[DFT-r2SCAN] Ti2Ni2Cu2GaAl (P-4m2): unit cell volume = 102.7 Å³, number of formula units Z = 1
[r2SCAN+rVV10] RbCoO2 (Cmcm): unit cell volume = 302.4 Å³, number of atoms in the cell = 16
[DFT-r2SCAN] Co2ZnGe (P4/mmm): unit cell volume (4 atoms) = 45.92 Å³
[r2SCAN+rVV10] KLa3O2N2 (Cm): unit cell volume (Z = 2) = 294.7 Å³